Calculated properties

Crystal & Symmetry & Case & Functional & Result \\
\hline
monoclinic ZnMoF$_5$ & P2$_1$/c & - & r²SCAN+U & electric field gradient V$_{zz}$ at Zn 6.75 ×10²¹ V/m²; EFG asymmetry parameter η at the Zn site 0.80; abs(C$_Q$) for Zn 19.9 MHz; max. NQR freq. (Zn) 5.45 MHz; electric field gradient V$_{zz}$ at Mo 4.73 ×10²¹ V/m²; EFG asymmetry parameter η at the Mo site 0.43 \\
orthorhombic K$_2$AlF$_5$·H$_2$O & Cmcm & V$_{\mathrm{F}}$, 8e (0.2, 0, 0) & r²SCAN with HSE06 band edges & number of unpaired electrons per defect of charge +1 0.00; number of unpaired electrons per defect of charge 0 1; number of unpaired electrons per defect of charge -1 0.00 \\
tetragonal CaPdF$_4$ & I4/mcm & - & r²SCAN & n(Pd 4d) per atom summed over filled states 8.4; barycentre of the filled part of the Pd 4d band referenced to the valence band edge E$_v$ -1.37 eV; n(F 2p) per atom summed over filled states 5.7; barycentre of the filled part of the F 2p band referenced to the valence band edge E$_v$ -4.57 eV \\
tetragonal Y$_3$Au$_2$Zn & P4/mmm & - & r²SCAN & n(Y 4d) per atom summed over filled states 2.3; occupied Y 4d band center relative to the Fermi level -2.32 eV; n(Au 5d) per atom summed over filled states 9.6; occupied Au 5d band center relative to the Fermi level -5.08 eV; n(Zn 3d) per atom summed over filled states 9.9; occupied Zn 3d band center relative to the Fermi level -7.24 eV \\